First-principles data

We ran r2SCAN on BiBaNa (P-62m, #189) and found that its net magnetic moment is 0.00 μB/formula unit.
When NiAs-type MnSb (P63/mmc, #194) is calculated with r2SCAN (remark: not the ground state), the net magnetic moment is 0.00 μB/formula unit.
When PtNaAsSeS (P21, #4) is calculated with rev-vdW-DF2, the net magnetic moment is 0.00 μB/formula unit.
When SiB4 (Cmc21, #36) is calculated with r2SCAN+rVV10, the net magnetic moment is 0.00 μB/formula unit.